First-principles data

With r2SCAN+rVV10, we obtain for BaPb3Te4 (R-3m) a volume of the unit cell (hexagonal axes) of 872.6 Å³ and a number of atoms in the cell of 24. Calculations on orthorhombic Cu$_2$Ni (Immm) with EAM (force field) yield a cell volume V (Z = 2) of 69.15 Å³. Calculations on orthorhombic Cd$_2$S$_2$SeZn (Imm2) with Stillinger-Weber (force field) yield a unit-cell volume (12 atoms) of 289.4 Å³. Calculations on cubic AuSc$_2$Tc (Fm$\bar{3}$m) with DFT (r2SCAN) yield a volume of the unit cell of 283.4 Å³ and a number of formula units Z of 4.